Computed values

r2SCAN predicts that SbCu (P6<sub>3</sub>/mmc, #194) has a unit cell volume of 77.08 Å³ and a number of formula units Z of 2.

LDA predicts that FeTi<sub>2</sub>S<sub>4</sub> (iron titanium sulfide) (C2/m, #12) has a unit cell volume of 199.7 Å³ and a number of atoms in the cell of 14.

r²SCAN+rVV10 gives C<sub>17</sub>H<sub>12</sub>N<sub>2</sub>O (P-1, #2) a unit cell volume of 623.4 Å³ and a number of formula units Z of 2.

PET-MAD-S 1.6 (machine-learned potential) gives B<sub>2</sub>PSb (P-4m2, #115) a unit cell volume of 58.29 Å³ and a number of formula units Z of 1.

LDA predicts that Al<sub>4</sub>AsN<sub>3</sub> (Pm-3m, #221) has a unit cell volume of 85.99 Å³ and a number of atoms in the cell of 8.

r2SCAN predicts that Ag<sub>2</sub>GeTeS<sub>2</sub> (Imm2, #44) has a unit cell volume of 303.2 Å³ and a number of atoms in the cell of 12.

SevenNet-l3i5 (machine-learned potential) predicts that Pb3ZnSn2S6 (C2/m) has a unit cell volume of 623.0 Å³, a number of formula units Z of 2 and a volume per atom of 25.96 Å³.

r2SCAN predicts that CrRhP (chromium rhodium phosphide) (P-62m, #189) has a unit cell volume (Z = 3) of 121.3 Å³.

PBEsol gives Tl<sub>5</sub>AsS<sub>4</sub> (Cm, #8) a unit cell volume (20 atoms) of 568.6 Å³ and a volume per atom of 28.43 Å³.

PBEsol predicts that Al<sub>4</sub>PSb<sub>3</sub> (I-42m, #121) has a unit cell volume of 426.9 Å³ and a number of formula units Z of 2.

r2SCAN predicts that Rh<sub>3</sub>Pd<sub>3</sub>SbAs<sub>2</sub> (P-62m, #189) has a unit cell volume (9 atoms) of 141.8 Å³ and a volume per atom of 15.75 Å³.

SCAN+rVV10 gives Rb<sub>2</sub>K<sub>3</sub>LiO<sub>2</sub>Te (Pmm2, #25) a unit cell volume (9 atoms) of 269.2 Å³.